Within HISS, SrAuSi2P3 (P21/m) is found to have a bulk modulus of 46 GPa.